## Ba5SrO6 (space group C2/m)
r2SCAN results
rms displacement along one axis (O, 0 K): 7.1 pm
rms displacement along one axis (O, 300 K): 11.3 pm
rms displacement along one axis (Sr, 0 K): 4.2 pm
rms displacement along one axis (Sr, 300 K): 9.2 pm
rms displacement along one axis (Ba, 0 K): 3.9 pm
rms displacement along one axis (Ba, 300 K): 9.6 pm

## Mg2InNbO6 (space group R3)
r2SCAN results
rms displacement along one axis (In, 0 K): 3.3 pm
rms displacement along one axis (In, 300 K): 6.3 pm

## ZnGeAsP (space group I212121)
r2SCAN results
rms displacement along one axis (P, 0 K): 4.8 pm
rms displacement along one axis (P, 300 K): 8.3 pm
rms displacement along one axis (Zn, 0 K): 4.6 pm
rms displacement along one axis (Zn, 300 K): 9.9 pm
rms displacement along one axis (Ge, 0 K): 4.0 pm
rms displacement along one axis (Ge, 300 K): 8.2 pm

## MgWO4 (space group P2/c)
r2SCAN results
rms displacement along one axis (O, 0 K): 5.6 pm
rms displacement along one axis (O, 300 K): 8.6 pm
rms displacement along one axis (Mg, 0 K): 4.9 pm
rms displacement along one axis (Mg, 300 K): 7.6 pm
rms displacement along one axis (W, 0 K): 2.7 pm
rms displacement along one axis (W, 300 K): 6.2 pm